DFT results

Compound, Symmetry, Theory, Result
InGaAl10N10As2, P1, r2SCAN, volume of the conventional unit cell 299.5 Å³; number of formula units Z 1
intermetallic ScTiMn4, F-43m, PBEsol, conventional cell volume (24 atoms) 307.2 Å³; volume per atom 12.80 Å³
intermetallic Sc3RuAg2, P4/mmm, LAK, unit cell volume (Z = 1) 118.7 Å³
Nb2GaC MAX phase, P63/mmc, GAM, volume of the conventional unit cell (Z = 2) 114.1 Å³; volume per atom 14.26 Å³
pseudobrookite-type Sc2TiO5, -, HSE06, cell volume V (Z = 4) 397.1 Å³
Zr2NbSe4, C2/m, r2SCAN, unit cell volume (Z = 2) 312.2 Å³; volume per atom 22.30 Å³
tantalum vanadium nitride TaVN, P-3m1, rVV10, unit-cell volume 74.24 Å³; number of formula units Z 2; volume per atom 12.37 Å³
BaBi2Te2O12, P-3, r2SCAN+rVV10, unit cell volume 262.6 Å³; number of formula units Z 1
intermetallic CsPdPb, P42/mmc, r2SCAN, volume of the unit cell 466.1 Å³; number of formula units Z 4
Pb5Si3C2, Cm, r2SCAN, cell volume V 473.5 Å³; number of formula units Z 2; volume per atom 23.67 Å³
tantalum vanadium carbide Ta4V2C, Fd-3m, r2SCAN, volume of the unit cell 1669 Å³; number of atoms in the cell 112
scandium aluminum nitride ScAl2N3, Pnma, r2SCAN, volume of the conventional unit cell 265.9 Å³; number of atoms in the cell 24
In4Al2NP5, Pm, r2SCAN, volume of the conventional unit cell 264.6 Å³; number of atoms in the cell 12; volume per atom 22.05 Å³
barium gallium arsenide BaGa2As2, P21/c, r2SCAN+rVV10, unit-cell volume (20 atoms) 509.4 Å³; volume per atom 25.47 Å³
HgCaOSe, P3m1, MACE-MPA-0 (machine-learned potential), volume of the conventional unit cell 97.52 Å³; number of atoms in the cell 4
Y4C7, P21/c, r2SCAN+rVV10, cell volume V 316.1 Å³; number of formula units Z 2
W4S6TeSe, Pm, optB88-vdW, volume of the unit cell (12 atoms) 238.2 Å³
orthorhombic lead chloride, -, "PET-MAD (a learned potential that was trained on r2SCAN), at its own relaxed structure and not DFT's", unit cell volume 322.2 Å³; number of atoms in the cell 12
SrSeO3 (strontium selenite), Pnma, PBEsol, conventional cell volume 301.0 Å³; number of formula units Z 4
CuPt-ordered In2PAs, -, PBE, "conventional cell volume (hexagonal axes, 12 atoms) 335.9 Å³"
Hg2Zn5STe6, R3m, Stillinger-Weber (force field), "conventional cell volume (hexagonal axes, Z = 3) 1189 Å³; volume per atom 28.30 Å³"
CS2 (carbon disulfide), P42/mnm, rVV10, unit cell volume 153.5 Å³; number of atoms in the cell 6
aluminum indium selenide AlInSe5, Cc, rev-vdW-DF2, conventional cell volume 735.9 Å³; number of atoms in the cell 28; volume per atom 26.28 Å³
V3Rh2Pt, P4/mmm, OFR2, unit cell volume 80.80 Å³; number of atoms in the cell 6
indium scandium nitride InScN2, R3m, PBE, unit cell volume (hexagonal axes) 183.7 Å³; number of formula units Z 3; volume per atom 15.30 Å³
titanium carbide Ti3C2, P-3m1, rev-vdW-DF2, volume of the conventional unit cell 59.71 Å³; number of atoms in the cell 5
indium aluminum antimonide InAl4Sb5, Cm, r2SCAN, unit cell volume (20 atoms) 610.0 Å³
vanadium antimonide V2Sb, I4/mmm, r2SCAN, unit-cell volume 218.6 Å³; number of formula units Z 4; volume per atom 18.22 Å³
Ag2AlGaS3Te, P1, r2SCAN, unit cell volume 187.4 Å³; number of formula units Z 1
CdHg2Te3, I-4m2, PBEsol, volume of the conventional unit cell (Z = 2) 413.0 Å³; volume per atom 34.41 Å³
Hf3WO8, Immm, HSE06, volume of the conventional unit cell (Z = 2) 295.3 Å³; volume per atom 12.30 Å³
Ga4AlSb4As, I-4m2, MS0, cell volume 555.7 Å³; number of formula units Z 2